First-principles data

Hf2CN (P4/mmm) was studied in r2SCAN (remark: doubtful: it includes the strain energy of another functional's geometry), where its ΔE_mix vs. Fm-3m HfC and Fm-3m HfN equals -75.97 meV atom⁻¹.